Simulation summary

| compound | space group | case | functional | remark | result |
|---|---|---|---|---|---|
| Cu2ZrO3 | P-1 | - | r2SCAN | - | net magnetic moment μ 0.00 μ_B/atom |
| ScP3O9 | Cc | - | r2SCAN | - | c-axis electron effective mass 4.4 mₑ; electron effective mass along the b axis 12 mₑ; effective mass of electrons normal to the (100) plane 14 mₑ |
| AgCuAl2Te4 | I-42m | Co on the Cu site (CoCu) | r²SCAN+rVV10 with HSE06 band edges | further charges may be stable | ZPL energy for electron capture by the +1 charge state 0.96 eV; reorganization energy for electron capture by the q = +1 defect 0.34 eV; ⟨ħω⟩ (e⁻ capture, initial q = +1) 14 meV; lower bound to the Huang-Rhys S factor for electron capture at a centre in charge state +1 24.1; classical energy barrier to non-radiative electron capture by the defect in charge state +1 0.29 eV; luminescence peak if a centre of charge +1 captures an electron radiatively 0.62 eV |
| CuCrHfS4 | Imma | - | r2SCAN | - | mean atomic spin moment of chromium including its induced spin density 3 μB |
| Cu4Se3S | P63/mmc | - | r²SCAN+rVV10 | - | formation energy -0.21 eV/atom |
| D022 tantalum trialuminide | - | - | r2SCAN | - | energy of the highest-frequency phonon mode 50 meV |
| Y6Te2S | C2/m | - | r²SCAN+rVV10 | - | net magnetic moment μ 0.00 μ_B/atom |
| InGa2AlAs4 | I-4 | - | PET-OMat-S+D3(BJ) (machine-learned potential) | - | lowest zone-center optical phonon frequency (negative if imaginary) 57.57 cm-1 |